Computed values

We ran r²SCAN+D3(BJ) on TiS3 [Cmcm] (+1.5% (010) biaxial strain) and found that its longest center-to-vertex distance in the S coordination polyhedron is 2.674 Å and its lattice strain perpendicular to the (010) planes is -0.610 %.
We ran rVV10 on Cr2TiS6 [C2/m] (-1.5% strain applied along the [010] axis) and found that its longest center-to-vertex distance in the S coordination polyhedron is 2.445 Å and its average transverse strain is 0.459 %.
When PdRb2S2 [Immm] (+0.5% strain applied along the [100] axis) is calculated with r²SCAN, the longest center-to-vertex distance in the S coordination polyhedron is 2.394 Å and the average transverse strain is -0.129 %.